{"formula": "PbC6Cl2", "sg": "R-3m", "xc": "r2SCAN+rVV10", "unit cell volume (hexagonal axes) [Å³]": 453.9, "number of atoms in the cell": 27}
{"formula": "Nb2MoCu", "sg": "P4/mmm, #123", "xc": "PBEsol", "conventional cell volume [Å³]": 62.06, "number of formula units Z": 1, "volume per atom [Å³]": 15.51}
{"formula": "K5Te3", "sg": "I4/m, #87", "xc": "r2SCAN+rVV10", "unit cell volume (Z = 4) [Å³]": 1183, "volume per atom [Å³]": 36.98}
{"formula": "BaRh3Zn2", "sg": "P6/mmm, #191", "xc": "r²SCAN", "unit cell volume [Å³]": 108.4, "number of formula units Z": 1}
{"formula": "GaAlN2", "sg": "P3m1", "xc": "PBEsol", "unit cell volume (4 atoms) [Å³]": 43.71}
{"formula": "Zr4CoPd", "sg": "I422", "xc": "r²SCAN", "volume of the unit cell (12 atoms) [Å³]": 232.0}
{"formula": "Rb2Hg7", "sg": "P-3m1, #164", "xc": "PBEsol", "unit cell volume [Å³]": 262.0, "number of formula units Z": 1}
{"formula": "GaCu2Ag", "sg": "P4/mmm, #123", "xc": "PET-OMat-S (machine-learned potential)", "conventional cell volume [Å³]": 56.90, "number of atoms in the cell": 4, "volume per atom [Å³]": 14.22}
{"formula": "Rb2PtS2", "sg": "Immm, #71", "xc": "HSEsol", "cell volume (10 atoms) [Å³]": 255.1}
{"formula": "ScAlN2", "sg": "Pmmn, #59", "xc": "RPBE", "conventional cell volume [Å³]": 82.10, "number of formula units Z": 2}
{"formula": "Ba2PSbO6", "sg": "Fm-3m, #225", "xc": "LDA", "volume of the unit cell (40 atoms) [Å³]": 507.5}
{"formula": "C14 ScFe2", "sg": "P63/mmc", "xc": "PET-OMat-S (machine-learned potential)", "unit cell volume (12 atoms) [Å³]": 168.7, "volume per atom [Å³]": 14.06}